| formula | symmetry | theory | result |
|---|---|---|---|
| Ti2RhSe6 | C2/m | r²SCAN+rVV10 | ΔE_hull 32 meV per atom; cohesive energy per atom 4.55 eV atom⁻¹; DOS(EF) 0.24 per eV per atom; unenhanced Sommerfeld coefficient γ 5.13 mJ/(mol K²); volumetric mass density 5.72 g/cc |
| AuAg4Pt | C2/m | r2SCAN | ΔE_hull 17 meV per atom; cohesive energy per atom 3.48 eV atom⁻¹; DOS(EF) 0.26 per eV per atom; unenhanced Sommerfeld coefficient γ 3.60 mJ/(mol K²); volumetric mass density 13.5 g/cc; formation energy per atom including spin-orbit coupling -0.038 eV atom⁻¹ |
| Fe6NiRh5 | Immm | r2SCAN | ΔE_hull 41 meV per atom; cohesive energy per atom 5.17 eV atom⁻¹; DOS(EF) 0.85 per eV per atom; unenhanced Sommerfeld coefficient γ 24.0 mJ/(mol K²); volumetric mass density 9.58 g/cc |
| GaRhMg3 | Cmcm | r2SCAN | ΔE_hull 0.0 meV per atom; cohesive energy per atom 3.12 eV atom⁻¹; DOS(EF) 0.25 per eV per atom; unenhanced Sommerfeld coefficient γ 2.90 mJ/(mol K²); volumetric mass density 4.55 g/cc |
| ZnFe2W | Fm-3m | r2SCAN | ΔE_hull 134 meV per atom; cohesive energy per atom 4.57 eV atom⁻¹; DOS(EF) 0.28 per eV per atom; unenhanced Sommerfeld coefficient γ 2.68 mJ/(mol K²); volumetric mass density 11.57 g/cc; formation energy per atom including spin-orbit coupling 0.133 eV atom⁻¹ |
| MnNb5 | P4/mmm | r2SCAN | ΔE_hull 50 meV per atom; cohesive energy per atom 5.86 eV atom⁻¹; DOS(EF) 1.17 per eV per atom; unenhanced Sommerfeld coefficient γ 16.56 mJ/(mol K²); volumetric mass density 8.35 g/cc |
| Au2MgSr6 | Immm | r2SCAN | ΔE_hull 25 meV per atom; cohesive energy per atom 2.54 eV atom⁻¹; DOS(EF) 0.77 per eV per atom; unenhanced Sommerfeld coefficient γ 16.38 mJ/(mol K²); volumetric mass density 4.53 g/cc; formation energy per atom including spin-orbit coupling -0.397 eV atom⁻¹ |
| Pd2Ni5V | Pbam | r2SCAN | ΔE_hull 81 meV per atom; cohesive energy per atom 4.57 eV atom⁻¹; DOS(EF) 1.21 per eV per atom; unenhanced Sommerfeld coefficient γ 22.72 mJ/(mol K²); volumetric mass density 9.72 g/cc |
| ZnGeAsP | R3m | r2SCAN | ΔE_hull 48 meV per atom; cohesive energy per atom 3.11 eV atom⁻¹; DOS(EF) 0.03 per eV per atom; unenhanced Sommerfeld coefficient γ 0.32 mJ/(mol K²); volumetric mass density 4.73 g/cc |
| InPt2Eu2 | C2/c | r2SCAN | ΔE_hull 0.0 meV per atom; cohesive energy per atom 4.63 eV atom⁻¹; DOS(EF) 0.65 per eV per atom; unenhanced Sommerfeld coefficient γ 7.60 mJ/(mol K²); volumetric mass density 11.29 g/cc; formation energy per atom including spin-orbit coupling -0.982 eV atom⁻¹ |
| Ag2KBr4 | C2/c | r²SCAN+rVV10 | ΔE_hull 68 meV per atom; cohesive energy per atom 2.66 eV atom⁻¹; DOS(EF) 0.68 per eV per atom; unenhanced Sommerfeld coefficient γ 11.20 mJ/(mol K²); volumetric mass density 4.63 g/cc |
| Sr2Pt3GaSn4 | P-4m2 | r2SCAN | ΔE_hull 39 meV per atom; cohesive energy per atom 4.41 eV atom⁻¹; DOS(EF) 0.39 per eV per atom; unenhanced Sommerfeld coefficient γ 9.1 mJ/(mol K²); volumetric mass density 9.23 g/cc; formation energy per atom including spin-orbit coupling -0.735 eV atom⁻¹ |
| NbPd2Au2 | C2/m | r2SCAN | ΔE_hull 0.0 meV per atom; cohesive energy per atom 4.62 eV atom⁻¹; DOS(EF) 0.37 per eV per atom; unenhanced Sommerfeld coefficient γ 4.35 mJ/(mol K²); volumetric mass density 14.37 g/cc; formation energy per atom including spin-orbit coupling -0.343 eV atom⁻¹ |
| In2PtPdCa | P4/nmm | r2SCAN | ΔE_hull 67 meV per atom; cohesive energy per atom 4.06 eV atom⁻¹; DOS(EF) 0.46 per eV per atom; unenhanced Sommerfeld coefficient γ 5.35 mJ/(mol K²); volumetric mass density 8.62 g/cc; formation energy per atom including spin-orbit coupling -0.714 eV atom⁻¹ |
| Ga2AgTe4 | P-42m | r²SCAN+rVV10 | ΔE_hull 47 meV per atom; cohesive energy per atom 3.02 eV atom⁻¹; DOS(EF) 0.43 per eV per atom; unenhanced Sommerfeld coefficient γ 7.14 mJ/(mol K²); volumetric mass density 5.82 g/cc; formation energy per atom including spin-orbit coupling -0.265 eV atom⁻¹ |
| tetragonal RuNb | - | r2SCAN | ΔE_hull 94 meV per atom; cohesive energy per atom 6.58 eV atom⁻¹; DOS(EF) 1.14 per eV per atom; unenhanced Sommerfeld coefficient γ 5.38 mJ/(mol K²); volumetric mass density 10.19 g/cc |